Calculated properties

HSEsol run on trigonal platinum(IV) selenide (P-3m1, trigonal) finished: top Γ-point phonon frequency ν_max with the long-range dipole-dipole (LO-TO) correction = 245 cm⁻¹
r2SCAN+D4 run on YBCO (Ba2YCu3O7) (remark: the same as without the splitting, since it is a metal in r²SCAN+D4) finished: top Γ-point phonon frequency ν_max with the long-range dipole-dipole (LO-TO) correction = 584 cm⁻¹
PBEsol run on LiYF4 (I41/a) finished: top Γ-point phonon frequency ν_max with the long-range dipole-dipole (LO-TO) correction = 570 cm⁻¹